Computed values

Nb1 W4(40-1) surface (C2/m) | r2SCAN meta-GGA (remark: on (40−1), next to Nb and W) | DFT-r2SCAN energy of side-by-side H2O dissociation products: -2.45 eV